First-principles data

r²SCAN gives Sr2Ir3AuSb4 (space group P-4m2) a shortest Ir–Sb distance of 2.61 Å, a shortest Au–Sb distance of 2.73 Å and a shortest Sr–Ir distance of 3.51 Å.
r²SCAN+rVV10 gives Cu2InGaTe4 (space group I-4) (at 300 kelvin) a cubic anharmonicity of the forces at classical thermal amplitudes as a percentage of the harmonic term of 21, a percentage share of four-phonon interactions in the scattering of heat-conducting phonons of 16 and a percentage of κ_lat carried by phonon coherences of 1.
r²SCAN+rVV10 shifted to the HSE06 gap predicts that C38H38O4 (space group P-1) has a n(0) of 1.79, an electronic dielectric constant of 3.21, a 589 nm refractive index of 1.85, a long-wavelength birefringence of 0.282, a refractive-index anisotropy at 589 nm of 0.345 and a Vd of 17.
r²SCAN gives Y4Pt9Al24 (space group P-1) an electron population outside the atomic regions per formula unit of 0.56.